formula	symmetry	functional	remark	result
wurtzite InP	P63mc	HSE06 hybrid DFT	-	unit cell volume 102.8 Å³; number of formula units Z 2
Pd2ZrCa	P4/mmm	r2SCAN meta-GGA	-	unit cell volume (Z = 1) 82.44 Å³; volume per atom 20.61 Å³
ZnSrO2	P3121	r2SCAN meta-GGA	-	unit cell volume (12 atoms) 182.2 Å³; volume per atom 15.18 Å³
MgSnN2	I-42d	PET-OMAD-S (machine-learned potential)	-	unit cell volume (16 atoms) 223.3 Å³
Be3Cu2Ru	P4/mmm	r2SCAN meta-GGA	-	unit cell volume 59.94 Å³; number of atoms in the cell 6
oP10-CrB4	-	DFT (PBE)	-	unit cell volume (Z = 2) 73.53 Å³
C26H42Si2	P-1	r2SCAN+rVV10	-	unit cell volume 630.0 Å³; number of atoms in the cell 70
AlGaIn2Sb4	R3m	DFT-LDA	-	unit cell volume (hexagonal axes) 741.0 Å³; number of formula units Z 3; volume per atom 30.87 Å³
MgSc2Ge2	P4/mbm	r2SCAN+D3(BJ)-ATM	-	unit cell volume (10 atoms) 190.4 Å³
VMg3O4	Pm-3m	r2SCAN meta-GGA	-	unit cell volume 76.02 Å³; number of atoms in the cell 8; volume per atom 9.502 Å³
2H-MnBaO3	P63/mmc	DFT (PBEsol)	not the ground state	unit cell volume (10 atoms) 135.2 Å³
AgAt	F-43m	DFT (PBEsol)	-	unit cell volume 292.5 Å³; number of formula units Z 4
Sc5PTe4	Immm	DFT (PBEsol)	-	unit cell volume (Z = 2) 462.6 Å³
Co7Ti3	C2/m	DFT (PBEsol)	-	unit cell volume (20 atoms) 225.1 Å³
Pt3NiSi4	P21/m	r2SCAN meta-GGA	-	unit cell volume 229.1 Å³; number of atoms in the cell 16; volume per atom 14.32 Å³
Ti9O17	P-1	HSE06 hybrid DFT	doubtful: the cell isn't fully relaxed	unit cell volume 541.8 Å³; number of atoms in the cell 52
TiMo2Si3C6	P3m1	DFT (PBEsol)	-	unit cell volume 137.3 Å³; number of atoms in the cell 12
Sn3Sc5	Pbam	r2SCAN meta-GGA	-	unit cell volume (16 atoms) 384.5 Å³
MgBePb2P4	I-4	DFT (PBEsol)	-	unit cell volume 370.8 Å³; number of formula units Z 2
BiK3Se3	P213	r2SCAN+rVV10	-	unit cell volume 908.9 Å³; number of formula units Z 4
IrNaCs2O6	Fm-3m	SOGGA11-X	-	unit cell volume 664.8 Å³; number of formula units Z 4; volume per atom 16.62 Å³
AlGa4P5	R3m	PET-MAD-S 1.6+D3(BJ) (machine-learned potential)	-	unit cell volume (hexagonal axes) 599.6 Å³; number of formula units Z 3; volume per atom 19.99 Å³
CdLaAsO	P4/nmm	r2SCAN meta-GGA	-	unit cell volume 166.2 Å³; number of formula units Z 2
FeNi6Zn	P4/mmm	r2SCAN meta-GGA	-	unit cell volume (8 atoms) 87.20 Å³; volume per atom 10.90 Å³